- Sr4P2O in Cmce: HSE06 calculated band gap 2.02 eV
- Na2CeTiS4 in P2/m: HSE06 calculated band gap 1.82 eV
- SrZn5Se6 in C2/m: vdW-DF2 calculated band gap 0.99 eV
- orthorhombic Ta2Mn2FeAl in Cmcm: HSE06 calculated band gap 0.00 eV
- Ba5Sr4Mg in P4/mmm, (110) surface, 12.3 Å film: HISS calculated band gap 0.00 eV
- In2PBi in P3m1: PBEsol calculated band gap 0.00 eV
- tetragonal Sr2Bi2W3SiO16 in P-4: HSE06 calculated band gap 4.45 eV
- tetragonal ScZrSi2Sb2 in P4mm: optB86b-vdW calculated band gap 0.00 eV
- tetragonal VNi in P4/mmm, (1 1 0) slab, 10.6 Å thick film: optB86b-vdW calculated band gap 0.00 eV
- monoclinic CaZn3O4 in Cm: HSE06 calculated band gap 3.03 eV
- TlF in P4/nmm, at 1.5 GPa: vdW-DF3-opt2 calculated band gap 2.70 eV
- monoclinic Ba3Ag2Si2 in C2/m: HSE06 calculated band gap 0.00 eV
- triclinic LiAg2SbSeS3 in P1: HSE06 calculated band gap 1.67 eV
- cubic CsSbN2 in Fd-3m, under 1 GPa pressure: GW (G0W0@HSE06) calculated band gap 2.13 eV
- tetragonal Rb2PtO2 in I4/mmm: HSE06 calculated band gap 2.87 eV
- monoclinic Co3PdNi4 in C2/m, under 10 GPa pressure: PBEsol calculated band gap 0.00 eV
- Mg2Sn2Se3Te in Cm: B1WC calculated band gap 0.95 eV
- orthorhombic TaW3Mo4 in Pmmm, (100) biaxial strain, ε = +0.75%: HSE06 calculated band gap 0.00 eV
- anatase TiO2: PBE0 calculated band gap 4.35 eV; vs measured: band gap = 3.2 eV (anatase, bulk value)
- triclinic TlCd5O(OH)6F5 in P1: GW (G0W0@HSE06) calculated band gap 4.06 eV
- MgTl2SiSe4 in I-42m, +2% biaxial strain in the (001) plane: CAM-B3LYP calculated band gap 3.52 eV
- cubic Ba2MnSnO6 in Fm-3m: HSE06 calculated band gap 1.59 eV
- Mg5CdTe6 in P31m: HISS+SOC calculated band gap 3.02 eV
- LiLa4PdO8 in Cmmm: HSE06 calculated band gap 1.24 eV